Simulation summary

| Compound | Symmetry | Case | Method | Result | lab value |
|---|---|---|---|---|---|
| Sr4Zr4O11 | Pm, no. 6 | V_O^× center, O-rich | DFT-r2SCAN | defect formation energy 6.52 eV | - |
| Ba2BiIrO6 | R-3, no. 148 | - | r2SCAN+rVV10 | shear modulus 44 GPa; Young's modulus 119 GPa | - |
| Sc8SiTe4Se3 | R-3m | - | DFT-r2SCAN | nearest neighbours (Sc–Si) 2.63 Å; nearest neighbours (Sc–Se) 2.71 Å; nearest neighbours (Sc–Te) 2.96 Å | - |
| BiAsO3 | P21, no. 4 | - | r2SCAN+D4 | calculated least direct gap 3.30 eV | - |
| CsRbP3 | Fmmm | - | r2SCAN+rVV10 | electron mass (along c) 0.38 m_e; electron mass (along b) 0.75 m_e; electron mass (along a) 2.4 m_e | - |
| C12H12N2Te2 | P-1, no. 2 | +3% uniaxial strain along [001] | HSE06+D3(BJ) | mean electron mass 1.03 electron masses | - |
| NbMoSi | P31m | - | DFT-PBEsol | density of states within about 0.4 eV of the Fermi level 0.420 states/eV per atom | - |
| Cs2LiSrCl5 | Cmc21, no. 36 | - | r2SCAN+rVV10 | energy above hull 38 meV/atom; cohesive energy 3.76 eV/atom; density 3.07 g/cm³ | - |
| ScTi3Ni3Pt9 | P4/mmm | - | DFT-r2SCAN | volume 14.4 Å³ per atom | - |
| Zr2ZnSi2As2 | P-4m2 | spin-orbit: if heavy | DFT-r2SCAN | resistivity at 300 K of a square wire 8 nm wide in r2SCAN, with any correction for spin-orbit coupling 48.9 μΩ cm | - |
| FeZnGe | Pmmm | - | DFT-r2SCAN | field gradient Vzz (Ge) -17.3 ×10²¹ V/m²; field gradient's asymmetry (Ge) 0.67; quadrupole coupling size (Ge) 82.0 MHz; highest NQR line (Ge) 13.2 MHz | - |
| PdAu | Pm-3m, no. 221 | - | BEEF-vdW | density of states within about 0.2 eV of the Fermi level 0.787 states/eV per atom; mean Fermi velocity 4.087 10⁵ m/s | - |
| HfZr2MoTe8 | C2/m, no. 12 | - | rev-vdW-DF2 | density of states within about 0.4 eV of the Fermi level 0.553 states/eV per atom | - |
| AsI3 | R-3, no. 148 | - | r2SCAN+D3 | energy of formation -0.20 eV per atom | formation enthalpy = -58.2 kJ/mol (D0_5, trigonal, 298 K) |
| Y3Ir | Cmcm, no. 63 | - | DFT-r2SCAN | nearest neighbours (Y–Ir) 2.83 Å | - |
| Y5Ni2 | C2/c | - | DFT-r2SCAN | states at the Fermi level 1.12 per eV per atom | - |